Simulation summary

| compound | space group | observed | theory | result |
|---|---|---|---|---|
| Sr3Zn2Si4 | C2/m, no. 12 | - | r2SCAN | energy above hull (E_hull) 0.0 meV/atom; E_coh 3.52 eV per atom; density of states at the Fermi level 0.22 per eV per atom; Sommerfeld constant without mass enhancement 4.68 mJ/(mol K²); mass density 3.99 g/cm^3 |
| MgPd8As2 | Cm, no. 8 | - | r2SCAN | energy above hull (E_hull) 58 meV/atom; E_coh 4.07 eV per atom; density of states at the Fermi level 0.38 per eV per atom; Sommerfeld constant without mass enhancement 9.8 mJ/(mol K²); mass density 9.95 g/cm^3 |
| La4PtAu | P21/m, no. 11 | - | r2SCAN | energy above hull (E_hull) 36 meV/atom; E_coh 4.88 eV per atom; density of states at the Fermi level 0.97 per eV per atom; Sommerfeld constant without mass enhancement 13.68 mJ/(mol K²); mass density 8.31 g/cm^3; ΔEf with SOC -0.744 eV per atom |
| Zr3CAs | Cmcm | - | r2SCAN | energy above hull (E_hull) 0.0 meV/atom; E_coh 6.61 eV per atom; density of states at the Fermi level 0.39 per eV per atom; Sommerfeld constant without mass enhancement 4.65 mJ/(mol K²); mass density 6.93 g/cm^3 |
| Sc2ZrRu2 | Cmmm, no. 65 | - | r2SCAN | energy above hull (E_hull) 76 meV/atom; E_coh 5.79 eV per atom; density of states at the Fermi level 0.46 per eV per atom; Sommerfeld constant without mass enhancement 5.35 mJ/(mol K²); mass density 6.45 g/cm^3 |
| Sc6HfIn | P4/mmm, no. 123 | - | r2SCAN | energy above hull (E_hull) 69 meV/atom; E_coh 4.24 eV per atom; density of states at the Fermi level 0.91 per eV per atom; Sommerfeld constant without mass enhancement 17.12 mJ/(mol K²); mass density 4.96 g/cm^3; ΔEf with SOC -0.125 eV per atom |
| Fe2Rh5Ge | Pbam, no. 55 | - | r2SCAN | energy above hull (E_hull) 0.0 meV/atom; E_coh 5.35 eV per atom; density of states at the Fermi level 0.41 per eV per atom; Sommerfeld constant without mass enhancement 7.76 mJ/(mol K²); mass density 10.66 g/cm^3 |
| Sn2Sb2Te5 | P-3m1, no. 164 | - | r2SCAN+rVV10 | energy above hull (E_hull) 16 meV/atom; E_coh 2.97 eV per atom; density of states at the Fermi level 0.07 per eV per atom; Sommerfeld constant without mass enhancement 1.53 mJ/(mol K²); mass density 6.33 g/cm^3; ΔEf with SOC -0.178 eV per atom |
| Ni6Zn5Ga | P2/m, no. 10 | - | r2SCAN | energy above hull (E_hull) 0.0 meV/atom; E_coh 3.46 eV per atom; density of states at the Fermi level 0.29 per eV per atom; Sommerfeld constant without mass enhancement 8.2 mJ/(mol K²); mass density 8.92 g/cm^3 |
| Ca2Co2RhIr2B4 | Fmmm, no. 69 | - | r2SCAN | energy above hull (E_hull) 56 meV/atom; E_coh 5.81 eV per atom; density of states at the Fermi level 0.41 per eV per atom; Sommerfeld constant without mass enhancement 10.6 mJ/(mol K²); mass density 8.43 g/cm^3; ΔEf with SOC -0.528 eV per atom |
| Ca2InBi4 | I4/mmm | - | r2SCAN+rVV10 | energy above hull (E_hull) 83 meV/atom; E_coh 2.97 eV per atom; density of states at the Fermi level 0.39 per eV per atom; Sommerfeld constant without mass enhancement 6.51 mJ/(mol K²); mass density 7.74 g/cm^3; ΔEf with SOC -0.509 eV per atom |
| Pt2Ag7Au2 | C2/m | - | r2SCAN | energy above hull (E_hull) 91 meV/atom; E_coh 3.46 eV per atom; density of states at the Fermi level 0.29 per eV per atom; Sommerfeld constant without mass enhancement 7.6 mJ/(mol K²); mass density 13.18 g/cm^3; ΔEf with SOC 0.031 eV per atom |
| BaPd2Al | R-3m, no. 166 | - | r2SCAN | energy above hull (E_hull) 20 meV/atom; E_coh 4.20 eV per atom; density of states at the Fermi level 0.48 per eV per atom; Sommerfeld constant without mass enhancement 4.52 mJ/(mol K²); mass density 6.58 g/cm^3 |
| tetragonal tungsten silicide (WSi2) | I4/mmm, no. 139 | density = 9.8 g/cm³, formation enthalpy = -91.8 kJ/mol, or -0.317 eV/atom | r2SCAN | energy above hull (E_hull) 0.0 meV/atom; E_coh 6.08 eV per atom; density of states at the Fermi level 0.06 per eV per atom; Sommerfeld constant without mass enhancement 0.45 mJ/(mol K²); mass density 9.90 g/cm^3; ΔEf with SOC -0.288 eV per atom |
| Ir5CuGa4 | P4/mmm, no. 123 | - | r2SCAN | energy above hull (E_hull) 36 meV/atom; E_coh 5.43 eV per atom; density of states at the Fermi level 0.26 per eV per atom; Sommerfeld constant without mass enhancement 6.1 mJ/(mol K²); mass density 15.88 g/cm^3; ΔEf with SOC -0.320 eV per atom |
| SrCa10Mg2 | Fmmm, no. 69 | - | r2SCAN | energy above hull (E_hull) 75 meV/atom; E_coh 1.96 eV per atom; density of states at the Fermi level 1.12 per eV per atom; Sommerfeld constant without mass enhancement 34.2 mJ/(mol K²); mass density 1.64 g/cm^3 |